Calculated properties

formula	symmetry	theory	result
Cu21Mn3Si3O12(PO4)5	P1	r2SCAN meta-GGA	volume of the unit cell 736.0 Å³; number of atoms in the cell 64; volume per atom 11.50 Å³
nickel silicide (Ni$_2$Si)	#189	r2SCAN+rVV10	volume of the unit cell 95.39 Å³; number of formula units Z 3
ZnGeO$_3$	#160	rev-vdW-DF2	volume of the unit cell (hexagonal axes, Z = 3) 178.3 Å³
niobium molybdenum sulfide (NbMoS$_4$)	#8	r2SCAN+rVV10	volume of the unit cell 224.0 Å³; number of formula units Z 2; volume per atom 18.66 Å³
calcium tin osmium oxide (Ca$_{15}$Sn$_{16}$OsO$_{48}$)	#146	B3LYP	volume of the unit cell (hexagonal axes) 3259 Å³; number of formula units Z 3; volume per atom 13.58 Å³
platinum aluminum oxide (PtAlO$_2$)	#166	r2SCAN meta-GGA	volume of the unit cell (hexagonal axes) 124.4 Å³; number of atoms in the cell 12
CaLiSb	I4/mmm	OFR2	volume of the unit cell (Z = 4) 307.2 Å³; volume per atom 25.60 Å³
tantalum tungsten niobium sulfide (TaWNb$_2$S$_8$)	#156	r2SCAN+D3(BJ)	volume of the unit cell (12 atoms) 229.8 Å³
TiSi$_2$C$_3$	#44	rev-vdW-DF2	volume of the unit cell 136.0 Å³; number of atoms in the cell 12; volume per atom 11.34 Å³
Pt2In	P63/mmc	MS0	volume of the unit cell 98.68 Å³; number of formula units Z 2
Ba$_2$TbSbO$_6$	#225	SevenNet-l3i5 (machine-learned potential)	volume of the unit cell (Z = 4) 623.7 Å³
intermetallic Ti$_2$Ta$_3$V$_3$	#71	SevenNet-0 (machine-learned potential)	volume of the unit cell 257.7 Å³; number of atoms in the cell 16; volume per atom 16.11 Å³